MoTiGe4 (Cmmm, orthorhombic) was studied in DFT (r2SCAN), where its DOS(EF) equals 0.38 per eV per atom.

Within DFT (r2SCAN), Ru4Ta3Mg (Pmmm, orthorhombic) is found to have a net spin magnetisation including spin-orbit coupling of 0.06 μB per formula unit.

Al2Ni2Ba (P4/nmm, tetragonal) was studied in DFT (r2SCAN), where its L* value equals 80, its CIE 1976 a* coordinate equals 0.00, its color parameter b* equals 9 and its metric chroma C*ab equals 9.

Within DFT (r2SCAN), AgScSrTe3 (Cmcm, orthorhombic) is found to have a cell length a of 4.349 Å, a b lattice parameter of 14.55 Å, a lattice constant c of 11.18 Å, a crystallographic density Dx of 5.851 g/cm^3, an average nearest-neighbor distance ⟨dNN⟩ of 2.894 Å and an average distance from Te to its 3 nearest neighbors of 2.900 Å.

Within r2SCAN+rVV10, P41212 SiO2(001) on P2/c GdTaO4(11-1) is found to have a shortest nearest-neighbor distance across the interface of 1.65 Å.

TaMnAl (R-3m) was studied in DFT (r2SCAN), where its Bader volume averaged over Ta sites equals 17.5 Å^3, its Bader volume averaged over Mn sites equals 14.5 Å^3 and its Bader volume averaged over Al sites equals 12.4 Å^3.

V2ZrTa2N5 (P3m1, trigonal) was studied in hybrid DFT (HSE06), where its V/N equals 10.0 A^3/atom.

zinc blende SrO (F-43m, cubic) was studied in r2SCAN+rVV10, where its rigidity modulus equals 13 GPa and its elastic modulus equals 36 GPa. In experiments on SrO (cubic, Fm-3m), the shear modulus is 59 GPa (polycrystal, 293 K) and the Young's modulus is 143 GPa (293 K, polycrystal average from single-crystal data).

Within DFT (r2SCAN), a (001)-oriented surface of ScBN2 (C2/m, monoclinic) (film 4.9 angstroms in thickness) is found to have an average nearest-neighbor distance ⟨dNN⟩ of 1.656 Å, a distance between the top and bottom atomic planes of the slab of 2.867 Å and a minimum interatomic distance of 1.427 Å.

AuAgCaBa (Amm2, orthorhombic) was studied in DFT (r2SCAN), where its abs(CQ) for Ca equals 1.37 MHz, its frequency of the uppermost Ca NQR line equals 0.294 MHz, its electric field gradient Vzz at Ag equals 9.46 ×10²¹ V/m² and its (Vxx − Vyy)/Vzz at the Ag site equals 0.51.

Within DFT (r2SCAN), a (100)-oriented surface of Al2Ru3La5 (I213, cubic) (top layer half a plane of La2Ru2, then La) is found to have a work function Φ of 2.74 eV.

Within r2SCAN+U, FeLiF6 (P42nm, tetragonal) is found to have a formation energy of -2.18 eV/atom.